Cr6Li2NaO12 (P-3); PBE+U (remark: another spin order may be lower); total spin moment: 14.99 μB/formula unit
Co2Nb2BaAs4 (Pmna); r2SCAN+rVV10 (remark: the magnetic order is undecided); total spin moment: 0.00 μB/formula unit